First-principles data

According to r2SCAN+rVV10 with HSE06 band edges, C2/m As2Te3(100) on Fm-3m CaF2(111) has a barrier height for holes going from As2Te3 to CaF2 of 4.78 eV and a barrier height for electrons going from CaF2 to As2Te3 of -4.05 eV.
According to PET-MAD-S 1.6 (machine-learned potential), trigonal BiSrCsBr6 (P-31c, No. 163) has a K_0 of 10 GPa.
At the r2SCAN+rVV10 with HSE06 band edges level, Si on Ga's site in AgMg2GaTe4 (I-42m) (in the growth that favours it most) shows a defect formation energy with E_F halfway between the VBM and CBM of 0.68 eV.
At the r2SCAN+U, with HSE06's ε∞ level, triclinic Fe2GeO5 (P-1, No. 2) shows a low-frequency dielectric constant of 14.
According to HSE06 with independent particles, at long wavelengths, cubic KTaO3 (KTO) (Pm-3m, No. 221) (wavelength: 589) has a long-wavelength refractive index (HSE06-IPA) of 2.05 and a HSE06 independent-particle birefringence in the long-wavelength limit of 0.000. Experiment gives KTaO3 (Pm-3m) a refractive index of 2.24 (cubic perovskite, at 633 nm, 298 K).
At the r2SCAN with HSE06 band edges level, a sulfur-site vacancy (V_S) in wurtz-kesterite copper zinc silicon sulfide (2a site, fractional coordinates 0.62, 0.14, 0.99, growth limit where the defect forms most readily) shows a defect formation energy with E_F halfway between the VBM and CBM of 2.03 eV.
At the r2SCAN+rVV10 level, orthorhombic La2Ba2Se5 (Cmce, No. 64) shows a gravimetric heat capacity at constant volume (298 K) of 0.231 J/g·K.
At the r2SCAN+rVV10 level, KAg3Br6 (Cmmm) shows an ε_2 at 3 eV excluding the intraband (Drude) term of 0.68 and an ε_2 at 5 eV excluding the intraband (Drude) term of 1.3.
According to r²SCAN, triclinic Al4Ba3O9 (P-1, No. 2) has a maximum polar-mode LO frequency ω_LO of 890 cm^-1.
According to r²SCAN, monoclinic V16SiC4 (C2/m, No. 12) has a N(E_F) of 0.66 per eV per atom.
According to r2SCAN with HSE06 band edges, Si on B's site in CaSi(BO3)2 (R-3) has a zero-phonon line energy E_ZPL for capture of a hole by the defect with charge -1 of 5.67 eV, a reorganisation energy λ for hole capture by a centre of charge -1 of 1.61 eV, a mean phonon energy E_ph for capture of a hole by the -1 charge state of 83 meV, a lower bound on the Huang–Rhys factor S for hole capture in charge state -1 of 19.4, a classical barrier height E_b for nonradiative h⁺ capture at q = -1 of 2.58 eV and a luminescence peak if a centre of charge -1 captures a hole radiatively of 4.07 eV.
At the r2SCAN+rVV10 with HSE06 band edges level, P42/mnm TiO2(110) on P-4m2 InGaSb2(100) [zincblende (110)] shows a barrier height for holes going from TiO2 to InGaSb2 of -3.19 eV and a barrier height for electrons going from InGaSb2 to TiO2 of 0.08 eV.
At the r²SCAN level, orthorhombic IrPr3O7 (Cmcm, No. 63) shows a max. spin moment in a sphere (excl. 4f moments) of 0.83 Bohr magnetons and an energy change from the most favourable altermagnetic order to the most favourable competing order of -3.2 meV per magnetic atom.
According to r2SCAN+rVV10, trigonal PuAgLiBr6 (P-31c, No. 163) has a m_e* (∥ ab) of 23 m0 and an electron effective mass along c of 4.9 m0.
At the r2SCAN+rVV10 with HSE06 band edges level, a film of rhombohedral Sb(0001) on cubic BaF2(111) (remark: this method failed a lab check: a barrier's change between two metals on one substrate) shows a Φ_Bn of 3.95 eV and a Φ_Bp of 4.88 eV.
According to HSE06, silicon incorporated on the oxygen site (Si_O) in glassy Al20La20O60 (site average) (remark: this method missed its lab check; a learned potential made the glass; only 3 of 6 sites gave a value) has an ε_vert(+2→+1) − E_VBM of 5.22 eV, a vertical charge transition level below the CBM, charge +2 to +1 of 0.06 eV, an ε_vert(+1→0) − E_VBM of 4.50 eV and a vertical charge transition level below the CBM, charge +1 to 0 of 0.74 eV.
According to r2SCAN+rVV10, tetragonal CdMgGeCl6 (P4_2nm, No. 102) has a zz component of the Ge electric-field-gradient tensor in its principal axis system of -1.44 ×10²¹ V/m², an asymmetry parameter η of the Ge EFG tensor of 0.66, a Ge quadrupolar coupling constant C_Q (absolute value) of 6.83 MHz and a maximum germanium nuclear quadrupole resonance (NQR) frequency of 1.10 MHz.
At the r²SCAN level, Ba2Au4SnGe3 (P-4m2) shows a ⟨q_Bader⟩(Ba) of 1.32 e, a ⟨q_Bader⟩(Au) of -0.81 e, a ⟨q_Bader⟩(Sn) of 0.38 e and a ⟨q_Bader⟩(Ge) of 0.07 e.
According to r2SCAN+rVV10, hexagonal MoHfS2Te2 (P-6m2, No. 187) has a Voigt–Reuss–Hill shear modulus of 23.70 GPa, a Hill Young's modulus E_H of 59.72 GPa, a single-crystal elastic constant C11 of 139.9 GPa, a single-crystal elastic constant C12 of 45.43 GPa, a single-crystal elastic constant C13 of 11.84 GPa and a single-crystal elastic constant C33 of 38.89 GPa.
According to r2SCAN+rVV10, a tetragonal TaO2(100)/orthorhombic Si2N2O(010) stack has a smallest cross-interface atomic separation of 1.62 Å and an interfacial dipole of -1.48 eV.
At the r2SCAN + SOC level, CuAu2InO6 (C2/c) (remark: The undoped crystal's own electrons and holes change the coefficient by 10 μV/K or more up to 10¹⁹ per cm³ at 600 K and up to 10²⁰ at 900 K, and the second set's often at heavier doping and lower temperature too. Those values, of which some even have their sign reversed, hang on the gap, and on giving electrons and holes the same relaxation time. r2SCAN usually makes a gap too narrow. HSE06 gives these bands a gap of 1.81 eV; The holes are so heavy that they may hop rather than move in bands, which the calculation assumes) shows an undoped Seebeck coefficient along the best-conducting direction at 600 K of -294 μV/K, an undoped Seebeck coefficient along the best-conducting direction at 900 K of -180 μV/K, an intrinsic thermopower along the second most conductive direction at 600 K of -462 μV/K, an intrinsic thermopower along the second most conductive direction at 900 K of -275 μV/K, an undoped Seebeck coefficient along the third-best conducting direction at 600 K of 474 μV/K and an undoped Seebeck coefficient along the third-best conducting direction at 900 K of 335 μV/K.
At the r²SCAN level, BaNbF6 (C2/m) shows a hull distance of 39 meV per atom, a cohesion energy of 5.38 eV/atom and a D_calc of 4.70 g/cc.
At the r2SCAN+rVV10 level, the 119Sn Mössbauer resonance in monoclinic SnLa6P2Te3 (C2/m, No. 12) shows a Sn Mössbauer shift δ (w.r.t. CaSnO3 or SnO2) of 2.01 mm/s, a quadrupole splitting ΔE_Q of Sn of -0.14 mm/s, a zz component of the Sn electric-field-gradient tensor in its principal axis system of 1.67 ×10²¹ V/m² and an asymmetry parameter η of the Sn EFG tensor of 0.36.
At the r2SCAN with HSE06 band edges level, a nitrogen-site vacancy (V_N) in monoclinic Ca4SiN4 (P2_1/c, No. 14) (Wyckoff 4e, x = 0.4, y = 0.53, z = 0.6) (remark: further charges may be stable) shows a full width at half maximum of the emission band at 300 K for electron capture at charge +2 of 0.41 eV.
According to M06-2X, hexagonal AgAlO2 (silver aluminate) (P6_3/mmc, No. 194) (+1.5% biaxial strain parallel to (11-20)) has a calculated minimum direct band gap of 7.368 eV.
At the r²SCAN level, Chevrel-phase lanthanum molybdenum sulfide shows a calculated band gap E_g of 0.0 eV. When it is measured, the band gap is 0 eV (Chevrel, a metal, no gap).
According to HSE06, tetragonal K3VO4 (potassium orthovanadate) (I-42m, No. 121) has a frequency of the highest optical mode at Γ calculated with the HSE06 hybrid functional, neglecting LO–TO splitting of 853 cm^-1.
At the LDA level, orthorhombic CGe3Si6 (Imm2, No. 44) shows a lowest optical phonon frequency at Γ (imaginary shown as negative) of 81.73 cm^-1.
According to r2SCAN + SOC, tetragonal Pd9Fe2Cr (P4/mmm, No. 123) has a magnetic anisotropy energy density of -0.63 MJ/m³, a magnetocrystalline energy of -0.23 meV per magnetic atom and a spin magnetization of 0.37 T.
According to r2SCAN+rVV10, a hexagonal LaCu2(0001)/L12 NbRh3(100) stack, fit 4 has a work of interfacial separation of 3.83 J/m2, a smallest cross-interface atomic separation of 2.40 Å and an interfacial contact potential of -0.288 eV.
At the r2SCAN+U level, triclinic CoCuAs2O7 (P1, No. 1) shows a shear modulus μ of 46.1 GPa, an E-modulus of 121 GPa, a lateral contraction ratio ν of 0.31, a D_calc of 4.84 g/cc, a K of 105 GPa and a universal elastic anisotropy (A_U) of 0.41.
At the r2SCAN+rVV10 with HSE06 band edges level, monoclinic Cu2GeSe3(010)/orthorhombic GeSe(001) shows a barrier height for holes going from Cu2GeSe3 to GeSe of 0.22 eV and a barrier height for electrons going from GeSe to Cu2GeSe3 of -0.63 eV.